First-principles data

| Crystal | Space group | Theory | Wire grid polariser extinction ratio (ER) at 365 nm [dB] | Wire grid polariser transmission at 365 nm [%] |
|---|---|---|---|---|
| chalcopyrite CuGaTe2 | I-42d | Meep, on r²SCAN with the gap of HSE06 | 19.3 | 71 |